DFT results

rVV10 predicts that krypton (space group Im-3m) has a structural energy difference ΔE relative to the fcc phase of 7.13 meV atom⁻¹.